Computed values

crystal	symmetry	system	functional	remark	result
In2Cr3O8	C2/m	(100) surface, ending in In over 2 O	DFT-r2SCAN	-	specific surface energy 1.40 J m-2
C14H20Cl2N2Na2O7S2	C2	-	r2SCAN+rVV10 and r2SCAN	signs depend on the cell's orientation	piezoelectric constant e34 -0.05 C/m2; piezoelectric constant e36 0.01 C/m2
Cr4 Nb1 Sc1	F-43m	-	DFT-r2SCAN	-	distance between nearest chromium atoms 2.51 Å; Nb–Cr nearest-neighbor distance 2.94 Å; Sc–Cr nearest-neighbor distance 2.94 Å
Sc10Ge3Si3	P-62m	-	DFT-r2SCAN	-	Sc–Ge nearest-neighbor distance 2.72 Å; Sc–Si nearest-neighbor distance 2.72 Å